DFT results

With r2SCAN meta-GGA, we obtain for Ti2Ru5AlB2 [P4/mbm] an elastic constant (C11) of 420 GPa, an elastic constant (C12) of 190 GPa, an elastic constant (C13) of 151 GPa, an elastic constant (C33) of 485 GPa, an elastic constant (C44) of 136 GPa and an elastic constant (C66) of 137 GPa. Calculations on orthorhombic PtIrMoW [Pmmm, orthorhombic] with r2SCAN meta-GGA yield an elastic constant (C11) of 482 GPa, an elastic constant (C12) of 295 GPa, an elastic constant (C13) of 216 GPa, an elastic constant (C22) of 486 GPa, an elastic constant (C23) of 207 GPa and an elastic constant (C33) of 561 GPa. With r2SCAN+rVV10, we obtain for C13H14Cl2N2Pb [P21/m] an elastic constant (C44) of 3.9 GPa, an elastic constant (C55) of 1.7 GPa, an elastic constant (C66) of 1.4 GPa, an elastic constant (C15) of -0.6 GPa, an elastic constant (C25) of -3.8 GPa and an elastic constant (C35) of 3.1 GPa. With r2SCAN meta-GGA, we obtain for monoclinic SnInF7 [P2_1/c, monoclinic] an elastic constant (C46) of -17.5 GPa. Calculations on monoclinic La6Ge2AsS3 [C2/m, monoclinic] with r2SCAN+rVV10 yield an elastic constant (C46) of -8.9 GPa. With r2SCAN meta-GGA, we obtain for orthorhombic Au3PtY4 [Pmm2, orthorhombic] an elastic constant (C44) of 34.3 GPa, an elastic constant (C55) of 9.2 GPa and an elastic constant (C66) of 45.7 GPa. Calculations on hexagonal NiTi6As2 [P-62m, hexagonal] with r2SCAN meta-GGA yield an elastic constant (C11) of 269 GPa, an elastic constant (C12) of 97.3 GPa, an elastic constant (C13) of 103 GPa, an elastic constant (C33) of 207 GPa and an elastic constant (C44) of 101 GPa. Calculations on Au2InGe [Pmmn] with r2SCAN meta-GGA yield an elastic constant (C11) of 110 GPa, an elastic constant (C12) of 71.1 GPa, an elastic constant (C13) of 89.3 GPa, an elastic constant (C22) of 160 GPa, an elastic constant (C23) of 72.7 GPa and an elastic constant (C33) of 110 GPa.